{"formula": "P4/mmm CoPt(001) on I-42m Cu2CdSiTe4(001)", "xc": "r²SCAN+rVV10", "shortest interatomic distance across the interface [Å]": 2.49, "interfacial dipole shift [eV]": -0.11}
{"formula": "Cmcm NiB(010) on Fm-3m MgO(100), fit 2", "xc": "r²SCAN+rVV10", "shortest interatomic distance across the interface [Å]": 2.30, "interfacial dipole shift [eV]": 1.25}
{"formula": "cubic LuPd(100)/monoclinic AlGa3N4(010) [wurtzite (11-20)] interface", "xc": "r²SCAN+rVV10", "shortest interatomic distance across the interface [Å]": 2.14, "interfacial dipole shift [eV]": -0.16}
{"formula": "Fm-3m LaS(100) on F-43m BP(110)", "xc": "r²SCAN+rVV10", "shortest interatomic distance across the interface [Å]": 2.76, "interfacial dipole shift [eV]": -3.38}
{"formula": "η′-Cu6Sn5(100)/rhombohedral scandium borate (10-14) interface", "xc": "r²SCAN+rVV10", "shortest interatomic distance across the interface [Å]": 1.99, "interfacial dipole shift [eV]": 0.46}
{"formula": "hexagonal rhenium(0001)/orthorhombic disilicon dinitride oxide (100) interface", "xc": "r²SCAN+rVV10", "shortest interatomic distance across the interface [Å]": 2.08}
{"formula": "hexagonal beryllium(10-10)/hexagonal magnesium boron nitride (10-10) interface", "xc": "r²SCAN+rVV10", "shortest interatomic distance across the interface [Å]": 1.58, "interfacial dipole shift [eV]": 1.81}
{"formula": "fcc gold(111)/fluorite calcium fluoride (111) interface", "xc": "r²SCAN+rVV10", "shortest interatomic distance across the interface [Å]": 2.81, "interfacial dipole shift [eV]": 0.53}
{"formula": "tetragonal NbPd3(001)/cubic aluminum arsenide (110) interface", "xc": "r²SCAN+rVV10", "shortest interatomic distance across the interface [Å]": 2.36, "interfacial dipole shift [eV]": 0.54}
{"formula": "Fd-3m YPt2(111) on R3m InSe(0001)", "xc": "r²SCAN+rVV10", "shortest interatomic distance across the interface [Å]": 2.46, "interfacial dipole shift [eV]": -1.34}